Simulation summary

| Crystal | Symmetry | Case | expt. | Functional | Sommerfeld coefficient γ in r2SCAN, with any correction for spin-orbit coupling [mJ/(mol K²)] |
|---|---|---|---|---|---|
| Ti | R-3m | spin-orbit: if heavy | Ti (α, A3, P63/mmc): Sommerfeld coefficient = 3.3 mJ/(mol K²) | r2SCAN with the coupling to phonons | 5.17 |